Computed values

BaTi2O5 (C2) by r2SCAN meta-GGA -> lattice vibrational entropy at 50 K 10.4 J/(mol K), lattice vibrational entropy at 100 K 39.2 J/(mol K), lattice vibrational entropy at 200 K 104.0 J/(mol K), lattice vibrational entropy at 298 K 159.2 J/(mol K), lattice vibrational entropy at 600 K 279.2 J/(mol K), lattice vibrational entropy at 1000 K 376.8 J/(mol K)
NiP2S6 (C2) by r2SCAN+rVV10 -> lattice vibrational entropy at 50 K 17.1 J/(mol K), lattice vibrational entropy at 100 K 62.1 J/(mol K), lattice vibrational entropy at 200 K 151.2 J/(mol K), lattice vibrational entropy at 298 K 221.4 J/(mol K), lattice vibrational entropy at 600 K 363.6 J/(mol K), lattice vibrational entropy at 1000 K 474.3 J/(mol K)
RbZn4P3 (P4/mmm) by r2SCAN meta-GGA -> lattice vibrational entropy at 50 K 41.6 J/(mol K), lattice vibrational entropy at 100 K 111.2 J/(mol K), lattice vibrational entropy at 200 K 217.6 J/(mol K), lattice vibrational entropy at 298 K 289.6 J/(mol K), lattice vibrational entropy at 600 K 424.0 J/(mol K), lattice vibrational entropy at 1000 K 524.8 J/(mol K)
Si-wadeite (K2Si4O9) by r2SCAN meta-GGA -> lattice vibrational entropy at 50 K 14 J/(mol K), lattice vibrational entropy at 100 K 58 J/(mol K), lattice vibrational entropy at 200 K 153 J/(mol K), lattice vibrational entropy at 298 K 238 J/(mol K), lattice vibrational entropy at 600 K 438 J/(mol K), lattice vibrational entropy at 1000 K 612 J/(mol K) [experiment: K2Si4O9 (phase not stated): standard entropy 265.7 J/(mol K) (298 K)]
SrSb2O6 (P63/mcm) by r2SCAN meta-GGA -> lattice vibrational entropy at 50 K 13.5 J/(mol K), lattice vibrational entropy at 100 K 45.9 J/(mol K), lattice vibrational entropy at 200 K 113.4 J/(mol K), lattice vibrational entropy at 298 K 171.9 J/(mol K), lattice vibrational entropy at 600 K 304.2 J/(mol K), lattice vibrational entropy at 1000 K 413.1 J/(mol K)
NbO2 (C2) by r2SCAN meta-GGA -> lattice vibrational entropy at 50 K 3.9 J/(mol K), lattice vibrational entropy at 100 K 13.5 J/(mol K), lattice vibrational entropy at 200 K 36.9 J/(mol K), lattice vibrational entropy at 298 K 57.6 J/(mol K), lattice vibrational entropy at 600 K 102.3 J/(mol K), lattice vibrational entropy at 1000 K 138.9 J/(mol K) [experiment: NbO2 (I41/a): standard entropy 54.52 J/(mol K) (298 K)]
Ba(BrO3)2 (Fdd2) by r2SCAN meta-GGA -> lattice vibrational entropy at 50 K 46.8 J/(mol K), lattice vibrational entropy at 100 K 108.9 J/(mol K), lattice vibrational entropy at 200 K 198.9 J/(mol K), lattice vibrational entropy at 298 K 263.7 J/(mol K), lattice vibrational entropy at 600 K 398.7 J/(mol K), lattice vibrational entropy at 1000 K 507.6 J/(mol K) [experiment: Ba(BrO3)2 (phase not stated): standard entropy 243 J/(mol K) (298 K)]
SbPoCl (P63mc) by r2SCAN+rVV10 -> lattice vibrational entropy at 50 K 30.3 J/(mol K), lattice vibrational entropy at 100 K 67.5 J/(mol K), lattice vibrational entropy at 200 K 114.6 J/(mol K), lattice vibrational entropy at 298 K 143.7 J/(mol K), lattice vibrational entropy at 600 K 195.3 J/(mol K), lattice vibrational entropy at 1000 K 233.4 J/(mol K)